Simulation summary

1. monoclinic Ni₂Co(PO₄)₂ (P2₁): r2SCAN+U shortest P–O bond length 1.53 Å, shortest Ni–O bond length 2.01 Å, shortest Co–O bond length 2.02 Å
2. Cs2MgSn (Cmcm): r2SCAN conduction-band effective mass along c 0.45 mₑ, effective electron mass in the a direction 0.58 mₑ, electron effective mass along the b axis 0.64 mₑ